Calculated properties

compound, space group, method, avg. distance from Ti to its 6 NNs [Å]
C2HfMoNTi, Imm2, DFT (r2SCAN), 2.181